Computed values

According to r2SCAN, IrIn4S (Imma, No. 74) has a volume of 23.1 Å³ per atom. According to r²SCAN+U, CaYV2O6 (Pc, No. 7) has a formation energy of -3.12 eV per atom. At the r²SCAN+D3(BJ) level, a sheet of Re2SSe3 (P-1) (2 layers) shows a cleavage energy of 0.44 J/m². At the r2SCAN level, HfTiAg10 (I4/mmm, No. 139) shows a density of states within about 0.4 eV of the Fermi level of 0.550 states/eV per atom. According to HSE06 + SOC, the Zn0.1875Cd0.8125Te/Zn0.25Cd0.5625Mg0.1875Te interface, pseudomorphic on Zn0.125Cd0.875Te(001) has an electron barrier from the first layer into the second of 0.172 eV, a hole barrier from the first layer into the second of 0.103 eV, a calculated first layer's gap of 1.33 eV and a calculated second layer's gap of 1.60 eV. At the r²SCAN+U level, MgInMoF6 (P-31c, No. 163) shows a site moments (Mo) of 1.76 μB. At the r2SCAN level, Ca3C3Se (P-6m2, No. 187) shows a nearest neighbours (C–C) of 1.33 Å, a nearest neighbours (Ca–C) of 2.35 Å and a nearest neighbours (Ca–Se) of 2.96 Å. According to r2SCAN, La10Ga3Te3 (P-62m, No. 189) has a nearest neighbours (La–Ga) of 3.18 Å, a nearest neighbours (La–Te) of 3.20 Å and a nearest neighbours (La–La) of 3.23 Å. According to r2SCAN, Li2HfZrIr2Ge2 (P-4m2, No. 115) has an electrons per atom (filled shells, Hf 5d) of 3.2, a band centre from the valence band top (filled shells, Hf 5d) of -2.36 eV, an electrons per atom (filled shells, Zr 4d) of 3.2, a band centre from the valence band top (filled shells, Zr 4d) of -2.22 eV, an electrons per atom (filled shells, Ir 5d) of 8.0 and a band centre from the valence band top (filled shells, Ir 5d) of -2.89 eV. At the r²SCAN+rVV10 level, Rb3Ac3PuS8 (R-3m, No. 166) shows a volume of 33.5 Å³ per atom. According to r2SCAN, CaZnOS (Pnma) (at 300 K) has a lattice thermal conductivity within one 100 nm grain (a) of 3.9 W/(m K), a lattice thermal conductivity within one 100 nm grain (b) of 5.5 W/(m K) and a lattice thermal conductivity within one 100 nm grain (c) of 2.9 W/(m K). At the r2SCAN level, Ca2In9Sn (P4/mmm, No. 123) shows an electrons per atom (filled shells, Sn 5p) of 2.2 and a band centre from the Fermi level (filled shells, Sn 5p) of -3.40 eV.